Simulation summary

| Formula | Symmetry | System | Functional | r²SCAN adsorption energy of F [eV] |
|---|---|---|---|---|
| Fe<sub>6</sub>CoAu<sub>2</sub> | I4/mmm | (110) surface plane, slab: large | DFT (r2SCAN) | -1.24 |